We ran r²SCAN on tetragonal SrNbO3 (space group P4/mbm) and found that its visible light transmittance of a 10 nm film is 97 %, its width of the hyperbolic region is 0.00 eV and its average interband ε₂ between 800 and 2500 nm is 0.21.
We ran r²SCAN on rhombohedral MgZn2In2O6 (space group R3m) (ε_biax = +2% in the (11-20) plane) and found that its lowest q = 0 optical phonon frequency ν_opt (minus sign if imaginary) is 55.62 1/cm, its direction-averaged optical dielectric constant is 4.104 and its zero-frequency electronic refractive index (directional average) is 2.026.
When tetragonal NbB2 (space group I41/amd) is calculated with r²SCAN (remark: metallic, and in good metals electrons carry most of the heat), the electronic part of the thermal conductivity at room temperature derived from the electrical resistivity via the W–F law is 78 W m-1 K-1, the bulk modulus divided by modulus of rigidity is 1.42, the longitudinal wave speed cL is 9.20 km/s, the S-wave velocity VS is 5.55 km/s, the average sound velocity is 6.13 km/s, the T_Debye is 871 K and the minimum lattice thermal conductivity is 2.6 W m-1 K-1. In experiments on NbB2 (P6/mmm), the Debye temperature is 606 K (calorimetric, low-temperature heat capacity).
When orthorhombic Li5CeTe4 (space group Immm) is calculated with HSE, the calculated direct band gap is 2.23 eV.
We ran LDA on a substitutional bismuth impurity at the tin site in tetragonal Zn2SnSiN4 (space group I-4) (substituted fraction x = 1/5) and found that its calculated largest gap near EF is 0.936 eV and its calculated E_gap (HOMO-LUMO) is 0.000 eV.
When monoclinic Ca2IrP2 (space group C2/m) is calculated with HSE, the calculated VBM–CBM gap is 0.0 eV.
We ran r²SCAN on monoclinic Au3SnP7(010) surface (space group P21/m) (terminated by Au over 2 P) and found that its electron work function is 5.5 eV.
When TiTa2Al2 (space group P4/mbm) is calculated with r²SCAN, the L* value is 73, the a* is 1, the b* is -1 and the CIELAB chroma C* is 1.
We ran r²SCAN on cubic V6FeAl (space group Pm-3) and found that its mean-field ordering temperature is 327 K, its asymptotic Curie temperature is -806 K and its total magnon bandwidth W_mag is 212 meV.
When orthorhombic Li2CdI4 (space group Cmmm) is calculated with optB88-vdW, the calculated VBM–CBM gap is 1.9 eV.
We ran r²SCAN on tetragonal SrRhCuSb2 (space group P4/nmm) and found that its DOS(EF) is 0.55 per eV per atom.
We ran r²SCAN on monoclinic Na4AuPu3S8 (space group C2/m) and found that its ⟨q_Bader⟩(Na) is 0.86 e, its ⟨q_Bader⟩(Au) is 0.37 e, its ⟨q_Bader⟩(Pu) is 1.87 e and its ⟨q_Bader⟩(S) is -1.18 e.
We ran r²SCAN on orthorhombic YAuSi (space group Immm) and found that its ⟨q_Bader⟩(Y) is 1.81 e, its ⟨q_Bader⟩(Au) is -1.48 e and its ⟨q_Bader⟩(Si) is -0.32 e.
We ran r2SCAN+rVV10 on orthorhombic CaSnSb (space group Cmcm) and found that its width of the hyperbolic region is 0.00 eV and its average interband ε₂ between 800 and 2500 nm is 36.
When rhombohedral CsLi2CeCl6 (space group R-3) is calculated with r2SCAN+U, the dNN(Li–Cl) is 2.55 angstrom, the dNN(Ce–Cl) is 2.76 angstrom and the dNN(Cs–Cl) is 3.49 angstrom.
When monoclinic AgHg4F10 (space group C2/m) is calculated with r²SCAN, the me* is 6.10 mₑ.
When orthorhombic Ba2FeNi2N2 (space group Cmce) is calculated with r²SCAN, the ΔEf is -0.5 eV per atom.
When monoclinic SrHfV2WO11 (space group Cc) is calculated with a fit to the RPA's screening (on r2SCAN's bands), the screening wavenumber is 1.30 Å⁻¹.
We ran r2SCAN+D3(BJ) on hexagonal NiS2 (space group P63mc) (uniaxially strained by -2.4% along [11-20]) and found that its unit-cell parameter a is 3.322 angstrom, its unit-cell parameter c is 10.20 angstrom, its D_calc is 4.253 g cm⁻³, its mean nearest-neighbour (NN) spacing is 2.233 angstrom, its minimum first-shell distance around S is 2.232 angstrom and its maximum distance from S to its first-shell neighbors is 2.250 angstrom. Measurements on unstrained NiS2 (vaesite, pyrite type, Pa-3) find a density of 4.45 g/cm³ (X-ray density from cell).
We ran r²SCAN on orthorhombic BaLaCu10 (space group Pmmm) and found that its Ba 5d PDOS at EF (states/eV/Ba atom) is 0.64, its La 5d PDOS at EF (states/eV/La atom) is 1.24, its La 4f PDOS at EF (states/eV/La atom) is 0.074 and its Cu 3d PDOS at EF (states/eV/Cu atom) is 0.12.
We ran HSE06+D3 on rhombohedral Ru8PdPt (space group R3m) and found that its atomic volume is 13 Å3/atom.
When a Ni(001) coating on YVO4(100) is calculated with r2SCAN+rVV10 (remark: this method failed a lab check: a work of adhesion's change between two substrates), the interface separation energy is 1.15 J/m^2, the metal–substrate work of adhesion Wa (not exceeding 2σ_metal) is 1.15 J/m^2 and the Young's contact angle is 127 deg.
When W2CoNi (space group Pmm2) is calculated with GGA-PBEsol, the bulk modulus B0 is 298 GPa.
We ran r²SCAN on tetragonal Ti2VB2 (space group P4/mbm) and found that its ρλ along the worst axis is 30.3 ×10⁻¹⁶ Ω m².
We ran r²SCAN on the (010) surface of CuSnF6 (space group P-1) (ending in F over 2 F) and found that its Cu magnetic moment (topmost sites, within atomic spheres) is 0.79 μ_B.
We ran r2SCAN+SOC on tetragonal La2Ag2O2TeSe (space group P4mm) and found that its valence-band spin splitting Δv is 0.00 meV, its valence-band spin-splitting coefficient α is 0.07 eV Å and its CB spin splitting is 0.00 meV.
When monoclinic BaCaCuO3 (space group C2/m) (absolute temperature 600 K) is calculated with r²SCAN, the median phonon MFP for thermal transport is 10 nm, the v_median of heat-carrying phonons is 2.8 km/s and the median relaxation time of heat-carrying phonons is 3.5 ps.
We ran HSE on triclinic BaAg2SnSe3S (space group P1) and found that its calculated direct band gap is 1.32 eV, its bandgap calculated with spin–orbit coupling (SOC) is 0.98 eV and its calculated lowest direct bandgap including spin-orbit interaction is 1.32 eV.
When cubic La12Rh6Sn (space group Im-3) is calculated with r²SCAN, the electric field gradient Vzz at La is -7.68 ×10²¹ V/m², the EFG asymmetry (La) is 0.48, the magnitude of the La quadrupole coupling constant is 38.2 MHz, the max. NQR freq. (La) is 8.00 MHz, the electric field gradient Vzz at Rh is 12.7 ×10²¹ V/m² and the EFG asymmetry (Rh) is 0.81.
When tetragonal ordered Si0.125Ge0.875 (space group P-4m2) (uniaxially strained by +3% along [001]) is calculated with GGA-PBEsol, the atomic volume is 23 Å3/atom.
We ran r2SCAN+U on hexagonal Cs3VF8 (space group P63mc) and found that its ΔEf is -3.0 eV per atom.
When monoclinic SmFeGe2O7 (space group P21/c) is calculated with r2SCAN+U (remark: 4f levels left out), the E_above_hull is 3 meV atom⁻¹, the D_calc is 5.64 g cm⁻³ and the net magnetisation without the 4f contribution is 0.00 μB per formula unit.